crystal & symmetry & functional & result \\
\hline
Y6ScZn2 & C2/m & r2SCAN meta-GGA & nearest neighbours (Sc–Zn) 2.93 Å; nearest neighbours (Y–Zn) 3.00 Å \\
orthorhombic Ag$_{2}$SiTe$_{3}$ & Cmc2$_{1}$ & r2SCAN+rVV10 & nearest neighbours (Si–Te) 2.48 Å; nearest neighbours (Ag–Te) 2.75 Å \\
Ti4Ir5Al & P4/mmm & r2SCAN meta-GGA & nearest neighbours (Ir–Al) 2.66 Å; nearest neighbours (Ti–Ir) 2.67 Å \\
hexagonal NbPRh & P$\bar{6}$2m & r2SCAN meta-GGA & nearest neighbours (Rh–P) 2.32 Å; nearest neighbours (Nb–P) 2.52 Å \\
hexagonal Mg$_{2}$PdSi & P6$_{3}$/mmc & r2SCAN meta-GGA & nearest neighbours (Pd–Si) 2.47 Å; nearest neighbours (Mg–Mg) 2.82 Å \\
triclinic C$_{20}$H$_{20}$Br$_{4}$I$_{2}$N$_{4}$ & P$\bar{1}$ & r2SCAN+rVV10 & nearest neighbours (C–H) 1.08 Å; nearest neighbours (C–N) 1.34 Å; nearest neighbours (C–C) 1.38 Å; nearest neighbours (C–Br) 1.90 Å; nearest neighbours (C–I) 2.15 Å \\
rhombohedral Cl$_{12}$CuSc$_{7}$ & R$\bar{3}$ & r2SCAN meta-GGA & nearest neighbours (Cu–Sc) 2.47 Å; nearest neighbours (Sc–Cl) 2.57 Å \\
orthorhombic AgAl$_{2}$MgSr & Imm2 & r2SCAN meta-GGA & nearest neighbours (Ag–Al) 2.62 Å; nearest neighbours (Al–Al) 2.72 Å; nearest neighbours (Mg–Ag) 2.72 Å; nearest neighbours (Sr–Al) 3.43 Å \\